Calculated properties

Crystal  Symmetry  Method  Result
CaPbSn2Te4  Imma, no. 74  MACE-MPA-0 (machine-learned potential)  conventional cell volume (Z = 4) 1084 Å³
GaGeS3  P-31m, no. 162  HSE06+D3  conventional cell volume 209.5 Å³; number of atoms in the cell 10
Pb3GeSn2  Imm2, no. 44  PBE+D3  conventional cell volume 450.0 Å³; number of formula units Z 2; volume per atom 37.50 Å³
MgZn2HgSe4  Aem2, no. 39  r2SCAN  conventional cell volume 804.4 Å³; number of formula units Z 4; volume per atom 25.14 Å³